Formula & Symmetry & Case & Theory & Remark & Result \\
\hline
NbNiCuIn & F-43m & - & DFT-LDA & - & E_form -0.09 eV/atom \\
Ba3Sr6Ca & P21/m & - & r2SCAN meta-GGA & - & n(Ba 5p) per atom summed over filled states 6.0; Ba 5p-band center vs. EF (occupied states) -14.57 eV \\
BaMg2Si2 & I4/mmm & (1 0 0)-oriented surface, 6.9 Å film & vdW-DF-cx & doubtful: it includes the strain energy of another functional's geometry & surface energy σ 1.19 J/m^2 \\
CaScCu2Ge2 & P-3m1 & - & HSE12 & - & volume per atom 18.5 A^3/atom \\
BiAlOsO6 & P312 & - & r2SCAN meta-GGA & - & Al quadrupolar coupling magnitude 0.711 MHz; highest NQR transition frequency for Al 0.195 MHz; O-site Vzz 6.24 ×10²¹ V/m²; (Vxx − Vyy)/Vzz at the O site 0.74; O quadrupolar coupling magnitude 3.86 MHz; highest NQR transition frequency for O 1.07 MHz \\
Cs3NaTi2Cl9 & C2/m & - & HSE06 hybrid DFT & - & highest Ti on-site moment magnitude within atom-centered spheres 1.19 Bohr magnetons \\
ordered In0.5Ga0.5As & Pmc2_1 & - & r2SCAN meta-GGA & - & E_form -0.40 eV/atom \\
FeCuAl & P4/nmm & - & PBEsol+DMFT at 600 K with a fixed double counting & - & proportion of states on the magnetic ions at the poorer edge of the DMFT band gap, defined as 0 if the gap is absent or set by a broad band 0.00 % \\
amorphous In20.5Al9.5W4.6Zn3.4O62 & - & - & r²SCAN+rVV10 & a learned potential made the glass & density ρ 6.052 g/cm3; Young's modulus of elasticity 97.887 GPa; mean number of nearest neighbours around a cation 5.250; mean bond length 2.031 Å; formation energy per atom -2.189 eV/atom \\
Pt6ZnSn & P4/mmm & - & r2SCAN meta-GGA & - & average volume of platinum atoms by Bader partitioning 16.8 Å^3; average volume of zinc atoms by Bader partitioning 9.8 Å^3; average volume of tin atoms by Bader partitioning 13.3 Å^3 \\
Pd3Si & I4/mcm & - & r2SCAN meta-GGA & - & volume per atom 14.3 A^3/atom \\
CaSO3 & P2_1/m & - & r2SCAN meta-GGA & - & Ca-site Vzz -1.58 ×10²¹ V/m²; (Vxx − Vyy)/Vzz at the Ca site 0.57; Ca quadrupolar coupling magnitude 1.56 MHz; highest NQR transition frequency for Ca 0.324 MHz; S-site Vzz -20.8 ×10²¹ V/m²; (Vxx − Vyy)/Vzz at the S site 0.02 \\
crystalline Ir3Al on ZrO2, with 4.5 O/nm² at the interface & - & - & r²SCAN with HSE06 band edges & a learned potential made the glass; doubtful & p-SBH 2.997 eV \\
C10H6Cl2N2S2 & P-1 & - & r²SCAN+D3(BJ) & - & b-axis length 7.291 Å; lattice constant c 12.37 Å; density ρ 1.769 g/cm3; mean NN distance 1.301 Å; minimum first-shell distance around N 1.295 Å; longest N bond length in the first coordination shell 1.375 Å \\
CsNbO2F2 & Amm2 & - & r2SCAN meta-GGA & - & electronic dielectric constant 3.28; min. optical phonon freq. (Γ point) 46 cm-1; frequency of the highest optical mode at the Γ point (LO–TO splitting included) 846 cm-1; average frequency of the IR-active modes 73 cm-1 \\
CaYIr4 & F-43m & - & r2SCAN meta-GGA & - & absorptive part of the interband relative permittivity at 0.5 eV 53; absorptive part of the interband relative permittivity at 0.75 eV 70; absorptive part of the interband relative permittivity at 1 eV 49; absorptive part of the interband relative permittivity at 1.25 eV 53; absorptive part of the interband relative permittivity at 1.5 eV 54; absorptive part of the interband relative permittivity at 2 eV 36 \\
HfNbGe2 & R-3m & - & r2SCAN meta-GGA & - & phonon-limited basal-plane resistivity at 300 K 48.69 μΩ cm; c-axis electron-phonon resistivity at 300 K 59.99 μΩ cm; λ 0.616; average distance an electron travels between collisions at 300 K 3.240 nm \\
AlB2-type MgB2 & P6/mmm & (10-12)-oriented surface & r2SCAN meta-GGA & - & surface energy σ 2.09 J/m^2 \\
ordered Mg0.5Zn0.5Se & I-42d & - & r²SCAN and r²SCAN+rVV10 & - & static εr 7.9 \\
ScRu3Ge & P4/nmm & - & r2SCAN meta-GGA & - & magnetic moment 0.00 Bohr magnetons per atom \\
LiBa2InTe3 & Cmce & (110) surface & r2SCAN meta-GGA & - & surface energy σ 0.27 J/m^2 \\
B2 MgAu & - & - & r2SCAN meta-GGA & - & SC gap 0.020 meV; London penetration length 26 nm; coherence length 11000 nm; phonon-enhanced Sommerfeld coefficient 1.7 mJ/(K² mol of formula units); N(EF) for both spins 0.26 per eV per atom; Drude plasma frequency 9.0 eV \\
MgZn3Hg2Te6 & C2 & +1.6% biaxial strain in the (001) plane, other dimensions held & PET-OMAD-S (machine-learned potential) & - & strain energy 4.375 meV/atom; average in-plane normal stress (+ tensile, − compressive) 1.371 GPa \\
Na3Cr2ZrS6 & C2/m & - & r2SCAN meta-GGA & - & Cr 3d partial density of states at the Fermi level per eV per Cr atom 1.23; Zr 4d partial density of states at the Fermi level per eV per Zr atom 0.59; S 3p partial density of states at the Fermi level per eV per S atom 0.20 \\